crystal	symmetry	theory	remark	refractive index	birefringence	experiment
rock-salt LiBr	Fm-3m	DFT (PBEsol)	of the electrons alone, at long wavelengths	1.89	0.000	refractive index 1.783 (cubic, single crystal, at 589 nm, 298 K)